DFT results

1. hexagonal BaPtSb (P-6m2): r²SCAN free-carrier plasma frequency 4.3 eV, Fermi velocity vF (rms) 0.61 ×10⁶ m/s, total DOS at the Fermi level (both spins) 0.57 per eV per atom, EPC constant λ 0.67, transport electron-phonon coupling constant 0.69, phonon energy at 50% of the integrated transport EPC strength λtr 6.3 meV
2. tetragonal LuNi2Ge2 (I4/mmm): r²SCAN a-axis plasma energy 4.5 eV, plasma energy along the c axis 5.9 eV
3. rhombohedral ZrTaC2 (R-3m): PBEsol + spin-orbit coupling a-axis plasma energy 5.9 eV, plasma energy along the c axis 6.3 eV
4. Sc4AsTe3 (Cmmm): r²SCAN free-carrier plasma frequency 3.0 eV, Fermi velocity vF (rms) 0.38 ×10⁶ m/s, logarithmic average phonon frequency ω_log 16 meV, Allen–Dynes root-mean-square phonon frequency ω2 18 meV, Eliashberg function moment 2∫ω α²F(ω) dω 110 meV², λ-weighted median phonon energy 19 meV
5. tetragonal Cu3FeS4 (I-42m): GGA-PBEsol ħω_p (majority spin) 3.0 eV, majority-spin DOS at EF 0.31 per eV per atom, majority-spin electron–phonon coupling constant λ 0.63, transport EPC parameter in the majority spin channel 0.64, minority-spin plasma energy 1.0 eV, minority-spin density of states at the Fermi level 0.13 per eV per atom
6. tetragonal HfNi2Si2 (I4/mmm): PBEsol + spin-orbit coupling a-axis plasma energy 4.7 eV, plasma energy along the c axis 6.5 eV
7. tetragonal ScIr2In (P4/mmm): PBEsol + spin-orbit coupling a-axis plasma energy 2.5 eV, plasma energy along the c axis 3.6 eV
8. B2 ZrOs: PBEsol + spin-orbit coupling free-carrier plasma frequency 4.9 eV, Fermi velocity vF (rms) 0.86 ×10⁶ m/s, logarithmic average phonon frequency ω_log 20 meV, Allen–Dynes root-mean-square phonon frequency ω2 22 meV, Eliashberg function moment 2∫ω α²F(ω) dω 59 meV², λ-weighted median phonon energy 20 meV